Computed values

r2SCAN+rVV10 gives CsPaF6 (R-3) a formation energy per atom of -3.88 eV atom⁻¹.

r2SCAN+U gives Ba2SrCoO4 (C2/c) a formation energy per atom of -2.48 eV atom⁻¹.

HSE06+D3 predicts that gamma-SnF2 (P41212) has a formation energy per atom of -2.29 eV atom⁻¹. Experimentally, SnF2 (monoclinic, C2/c) has a formation enthalpy of -649 kJ/mol.

vdW-DF3-opt2 gives strontium iodide (P21/c) a formation energy per atom of -1.74 eV atom⁻¹. Experiment gives SrI2 (Pbca) a formation enthalpy of -558.1 kJ/mol (298 K).

PBE+D3(BJ) gives vanadium diselenide (P-3m1) (remark: not the ground state) a formation energy per atom of -0.69 eV atom⁻¹.

PET-OMAD-S (machine-learned potential) predicts that LaGeSi (P63/mmc) has a formation energy per atom of -0.64 eV atom⁻¹.

r²SCAN gives SrFe4B4 (P42/n) a formation energy per atom of -0.14 eV atom⁻¹.

r2SCAN+rVV10 gives Na2TlTaSe4 (I-42m) a formation energy per atom of -0.99 eV atom⁻¹.

r²SCAN gives ZnF2 (C2/m) a formation energy per atom of -2.56 eV atom⁻¹. When ZnF2 (P42/mnm) is measured, the formation enthalpy is -764.4 kJ/mol (298 K, fluorine bomb calorimetry).

r²SCAN predicts that LaAu2Cd (Fm-3m) has a formation energy per atom of -0.70 eV atom⁻¹.

r²SCAN predicts that Ba5Ge3 (I4/mcm) has a formation energy per atom of -0.64 eV atom⁻¹.

r²SCAN gives V5P3 (P63/mcm) a formation energy per atom of -0.85 eV atom⁻¹.

r²SCAN gives Mg2WRe2O12 (Pbcn) a formation energy per atom of -2.23 eV atom⁻¹.

PBEsol predicts that Cu2RhNiAl4 (Pmm2) has a formation energy per atom of -0.55 eV atom⁻¹.

r²SCAN predicts that Cs2(CN)(N3) (Pnma) has a formation energy per atom of -0.26 eV atom⁻¹.

r2SCAN+U+rVV10 predicts that MgFe2Br6 (Pnnm) has a formation energy per atom of -1.08 eV atom⁻¹.